With PET-OMat-S (machine-learned potential), we obtain for TiNbCu4 (#71) a volume of the unit cell of 162.9 Å³, a number of formula units Z of 2 and a volume per atom of 13.58 Å³.
Calculations on Ag2HgGeO4 (#40) with r²SCAN yield a unit cell volume (Z = 4) of 490.4 Å³.
Calculations on Al2Pd3 (#69) with PET-OMAD-S (machine-learned potential) yield a unit cell volume (Z = 4) of 282.2 Å³.
With r2SCAN+U, we obtain for BaPb3Fe2Nb2O12 (#102) a unit-cell volume of 538.4 Å³ and a number of formula units Z of 2.
With GFN1-xTB (tight binding), we obtain for Ga7BAs8 (#6) a volume of the conventional unit cell (Z = 1) of 358.3 Å³.
Calculations on Bi2NiMnO6 (#15) with r2SCAN+U+rVV10 yield a volume of the conventional unit cell of 463.6 Å³, a number of atoms in the cell of 40 and a volume per atom of 11.59 Å³.
Calculations on Sc3N2 (#166) with SevenNet-0 (machine-learned potential) yield a conventional cell volume (hexagonal axes, 15 atoms) of 224.5 Å³.
Calculations on Cd2ZnSe3 (#156) with PBEsol yield a volume of the unit cell of 157.4 Å³ and a number of formula units Z of 1.
With r2SCAN+U, we obtain for tetragonal spinel MgMn2O4 a unit-cell volume of 306.0 Å³, a number of formula units Z of 4 and a volume per atom of 10.93 Å³.
With r²SCAN, we obtain for CaNiSn (#129) a volume of the conventional unit cell of 134.5 Å³ and a number of atoms in the cell of 6.
With PBEsol, we obtain for Ba3Sr (#139) a cell volume of 457.4 Å³ and a number of formula units Z of 2.
Calculations on AuMgPb8 (#21) with PBE yield a cell volume of 616.6 Å³, a number of atoms in the cell of 20 and a volume per atom of 30.83 Å³.
With r²SCAN, we obtain for CrNi9Sb2 (P4/mmm) a conventional cell volume (12 atoms) of 144.7 Å³.
With r²SCAN, we obtain for TlNO3-II (#144) a unit cell volume of 677.7 Å³ and a number of atoms in the cell of 45.
With PET-OMAD-S+D3(BJ) (machine-learned potential), we obtain for TeSe2 (#5) (remark: doubtful: it relaxed to a cell whose proportions differ from the given one's by over 8%) a volume of the conventional unit cell of 145.7 Å³, a number of atoms in the cell of 6 and a volume per atom of 24.29 Å³.
Calculations on KMgBi (#129) with LDA yield a volume of the unit cell of 190.7 Å³, a number of atoms in the cell of 6 and a volume per atom of 31.78 Å³.
With r²SCAN, we obtain for HoNi5Si3 (Pnma) a volume of the conventional unit cell (36 atoms) of 456.8 Å³.
Calculations on AlTe (#166) with rVV10 yield a unit cell volume (hexagonal axes) of 385.9 Å³, a number of formula units Z of 6 and a volume per atom of 32.16 Å³.
With PBE+D3(BJ), we obtain for monoclinic MoTe2 a conventional cell volume (12 atoms) of 291.4 Å³ and a volume per atom of 24.28 Å³.
With r²SCAN, we obtain for Ta2NbBiO10 (Pm) a cell volume of 201.8 Å³, a number of atoms in the cell of 14 and a volume per atom of 14.42 Å³.
With optB88-vdW, we obtain for GeSe2 (#164) a volume of the unit cell of 71.74 Å³ and a number of atoms in the cell of 3.
With r²SCAN, we obtain for Pt3Cu5 (I-4m2) a conventional cell volume of 209.1 Å³, a number of atoms in the cell of 16 and a volume per atom of 13.07 Å³.
Calculations on Ca2GaSnN (P21/m) with r²SCAN yield a unit cell volume of 223.5 Å³, a number of formula units Z of 2 and a volume per atom of 22.35 Å³.
With r2SCAN+D4, we obtain for anti-B-sesquioxide-type Mg3N2 a unit cell volume (30 atoms) of 342.2 Å³ and a volume per atom of 11.41 Å³.
Calculations on Y2Li2MgSn (P-6m2) with PBE yield a volume of the conventional unit cell (Z = 1) of 146.6 Å³.
With PBE0, we obtain for Rb2Zn3(SeO3)4 (#14) a volume of the conventional unit cell of 1541 Å³ and a number of atoms in the cell of 84.
With PBEsol, we obtain for Ta2Si (#140) a volume of the unit cell (12 atoms) of 190.0 Å³.
With PBEsol, we obtain for Mg5Cd (#189) a cell volume (6 atoms) of 129.6 Å³.
Calculations on Sn2Ge3Si3 (#156) with MACE-MPA-0 (machine-learned potential) yield a cell volume V (8 atoms) of 199.2 Å³.
With PET-OMAD-S (machine-learned potential), we obtain for HfTiVN3 (#164) a conventional cell volume of 116.4 Å³ and a number of formula units Z of 2.
With PBEsol, we obtain for columbite CoNb2O6 a volume of the unit cell (Z = 4) of 397.1 Å³ and a volume per atom of 11.03 Å³.
With HSE06, we obtain for TaWMoC3 (R3) a volume of the conventional unit cell (hexagonal axes, 18 atoms) of 190.4 Å³.